Calculated properties

PtTe (Cmcm) was studied in BEEF-vdW, where its unit-cell volume (8 atoms) equals 186.2 Å³.